Simulation summary

monoclinic Y2OS2 (P2_1/c, monoclinic), N-for-O substitution | r2SCAN with HSE06 band edges | unpaired electrons (charge +3) 0.00 | unpaired electrons (charge +2) 1 | unpaired electrons (charge +1) 0.00 | unpaired electrons (charge -1) 0.00
monoclinic KSb (P2_1/c, monoclinic), vacant K site, atomic position 4e: 0.24, 0.67, 0.53 | r2SCAN+rVV10 with HSE06 band edges (remark: further charges may be stable) | unpaired electrons (charge 0) 1 | unpaired electrons (charge -1) 0.00
rhombohedral Y3InO6 (R-3, rhombohedral), Mg-for-Y substitution | r2SCAN with HSE06 band edges (remark: further charges may be stable) | unpaired electrons (charge +1) 0.00 | unpaired electrons (charge 0) 1 | unpaired electrons (charge -1) 0.00
MgZn7O8 (Cm), Li on Mg's site | r2SCAN with HSE06 band edges (remark: further charges may be stable) | unpaired electrons (charge 0) 1 | unpaired electrons (charge -1) 0.00